Computed values

Q: What does r2SCAN meta-GGA give for HfPd2Zn (space group Pmmn, orthorhombic)?
A: The ρλ along the worst axis is 14.8 ×10⁻¹⁶ Ω m².

Task: estimate the r2SCAN+U shifted to the HSE06 gap result for ScHfV2O6 (space group P1, triclinic).
Answer: long-wavelength refractive index 2.33, ε_inf 5.43, n at 589 nm 1.82, optical birefringence (λ → ∞) 0.299, birefringence value (Δn) at λ = 589 nm 0.175 and direct absorption edge (α = 1 μm⁻¹) 1.78 eV

Q: What does r2SCAN meta-GGA give for CuAuAl (space group C2/m, monoclinic)?
A: The electronic density of states at the Fermi level N(E_F) is 0.27 per eV per atom.

Q: What does phonons alone in r2SCAN, at 300 K give for Sc3Se4 (space group Cmmm, orthorhombic)?
A: The electron MFP at room temperature from r²SCAN is 9.5 nm.

Q: What does r2SCAN meta-GGA give for Ba2Pt2RhAuB4 (space group C222, orthorhombic)?
A: The softest optical mode frequency at q = 0 (negative if unstable) is 47.36 cm-1.

Q: What does r2SCAN meta-GGA give for chalcopyrite CuInS2 (space group I-42d, tetragonal) (biaxial ε_∥ = -2%, (100) plane)?
A: The lattice parameter c is 10.91 Å, the ρ is 4.813 g/cc, the mean distance to the closest neighbouring atom is 2.344 Å, the minimum distance from S to its nearest neighbors is 2.297 Å, the first-shell S bond distance (max.) is 2.484 Å and the out-of-plane strain normal to (100) is 2.658 %.
Experimentally, unstrained CuInS2 (chalcopyrite, I-42d) has c = 11 Å and a density of 4.75 g/cm³.

Q: What does r2SCAN meta-GGA give for Hf2Zr3Co2 (space group C2/m, monoclinic)?
A: The ħω_p is 2.48 eV, the √⟨v_F²⟩ is 2.16 ×10⁵ m/s, the figure of merit ρ_0λ is 18.5 ×10⁻¹⁶ Ω m², the minimum plasma energy ħω_p is 1.92 eV, the largest principal value of ω_p is 3.07 eV and the product of bulk resistivity and mean free path (ρ_0λ) along the optimal axis is 12.5 ×10⁻¹⁶ Ω m².

Q: What does r2SCAN shifted to the HSE06 gap give for KTlRhF6 (space group P312)?
A: The refractive index at 589 nm (E ⊥ c) is 0.04 and the index of refraction along c at a wavelength of 589 nm is 1.62.

Q: What does r2SCAN + spin-orbit coupling give for La2ZnNiO6 (space group R-3, rhombohedral)?
A: The r2SCAN+SOC band gap is 1.26 eV.

Task: estimate the r2SCAN with HSE06 band edges result for a fluorine substitutional on oxygen in Bi10O12(SeO4)3 (space group C2, monoclinic) (4c site (0.22, 0.28, 0.31)).
Answer: ε(+1/−1) − E_v 1.79 eV and E_c − ε(+1/−1) 2.12 eV

Task: estimate the r2SCAN+rVV10 result for Gd10C4Cl17 (space group P-1, triclinic).
Answer: density of states effective mass for electrons 4.3 m₀, 300 K effective density of conduction-band states N_C 2.2e+20 cm^-3, energy separation to the next conduction band of the same spin 0.10 eV, effective hole mass 26 m₀, density-of-states mass m_d* for holes 9.0 m₀ and hole effective density of states (Nv) at room temperature 6.8e+20 cm^-3

Q: What does r2SCAN meta-GGA give for TlPdF6 (space group P-1, triclinic)?
A: The closest Pd–F contact distance is 1.96 Å and the closest Tl–F contact distance is 2.09 Å.

Q: What does HSE12s give for the (010) Y5HfN6 surface (space group C2/m, monoclinic) (10.1 Å thick film)?
A: The calculated band gap is 0.00 eV.

Task: estimate the r2SCAN meta-GGA result for Tb3Si2S8I (space group C2/c, monoclinic) (temp. 600 K).
Answer: phonon frequency below which 50% of the heat is carried 32 cm-1 and phonon frequency below which 90% of the heat is carried 205 cm-1

Task: estimate the r2SCAN meta-GGA result for CsCl-type RhAl (-2% uniaxial strain parallel to [110]).
Answer: softest optical mode frequency at q = 0 (negative if unstable) 277.1 cm-1

Q: What does r2SCAN meta-GGA give for BaZn2Sn2 (space group I4/mmm, tetragonal)?
A: The abs. cross section per particle volume (small sphere in water, 400–700 nm) is 12 μm²/μm³ and the abs. cross section per particle volume (small sphere in water, 700–1350 nm) is 4.5 μm²/μm³.